Calculated properties

Compound, Symmetry, System, Functional, Result
tetragonal La3AcCu2O8, P4mm, -, HSE06, calculated least direct gap 2.38 eV
tetragonal Mg4Pd5Al, P4/mmm, -, r2SCAN, resistivity times mean free path along worst axis 12.1 ×10⁻¹⁶ Ω m²
orthorhombic molybdic oxide, Ama2, -, "r2SCAN+U, at 0 K, by one route", spontaneous polarisation 60.9 μC/cm²
monoclinic MnAu6Ag2, C2/m, ε_biax = +1.2% in the (100) plane, LDA, calculated band gap 0.00 eV
monoclinic GaAl2P2Sb, Cm, "neutral native gallium interstitial, supercell size: 54 atoms, reference: pure elements", PET-MAD-S 1.6 (machine-learned potential), formation energy 2.25 eV
monoclinic Co2Rh3Ir4, C2/m, -, r2SCAN, field gradient Vzz (Co) -2.23 ×10²¹ V/m²; field gradient's asymmetry (Co) 0.76; quadrupole coupling size (Co) 22.6 MHz; highest NQR line (Co) 4.55 MHz
Ta9IrSb2, P42/mmc, -, r2SCAN+rVV10, density 16.07 g/cm³; energy above competing phases 72 meV/atom; cohesive energy 7.59 eV/atom; states at Fermi level 0.80 per eV per atom
cubic Ni7Zn6Ge2, Fd-3m, -, r2SCAN, shear modulus 58 GPa; Young's modulus 155 GPa
Sc4Co3In, P4/mmm, -, r2SCAN, bulk modulus 91 GPa
monoclinic BaCa2LaTe4, P2/m, -, r2SCAN+rVV10, interband ε2 (3 eV) 4.3; interband ε2 (5 eV) 7.6
Cs2CuBr4, Pnma, -, r2SCAN+rVV10, energy above hull 11 meV/atom; cohesive energy 3.03 eV/atom; density 4.27 g/cm³
hexagonal ZrNbAlC, P63mc, -, r2SCAN, states at the Fermi level 0.31 per eV per atom
Tl2WBr6, I4/m, -, r2SCAN+U+rVV10, electron effective mass 3.60 electron masses
TiSn2NbSe8, P3m1, -1% biaxial strain in the (0001) plane, r2SCAN+rVV10, "density of states within about 0.4 eV of the Fermi level 0.270 states/eV per atom; energy relative to the unstrained cell 2.232 meV/atom; mean in-plane stress, positive in tension -1.516 GPa"
Hf4InAlC2, P-3m1, -, r2SCAN, mean interband ε2 from 800 to 2500 nm 20
trigonal Rh2Ti4S9, P-3c1, -, r2SCAN, unscreened plasma energy of free electrons 1.27 eV; least unscreened plasma energy over polarisations 0.84 eV; lowest plasmon 21.41 eV; sunlight absorbed by an opaque piece 54 %; daylight through a 10 nm film 42 %; width of hyperbolic range 0.00 eV